At the r²SCAN level, the europium iridium boride EuIr₄B₄ (P4₂/n, tetragonal) shows a plasma frequency of 2.09 eV, a v_F,rms of 1.78 ×10⁵ m/s, a product of electrical resistivity ρ and carrier mean free path λ of 25.8 ×10⁻¹⁶ Ω m², a lowest Drude plasma frequency of 1.20 eV, a maximum plasma frequency of 3.21 eV and a ρλ product along the best axis of 13.2 ×10⁻¹⁶ Ω m².
According to r²SCAN, the Ba-Zn-Sn compound Ba₂Zn₅Sn₃ (Ibam, orthorhombic) has a plasma frequency of 3.30 eV, a v_F,rms of 5.39 ×10⁵ m/s, a product of electrical resistivity ρ and carrier mean free path λ of 27.4 ×10⁻¹⁶ Ω m², a lowest Drude plasma frequency of 2.78 eV, a maximum plasma frequency of 3.79 eV and a ρλ product along the best axis of 22.9 ×10⁻¹⁶ Ω m².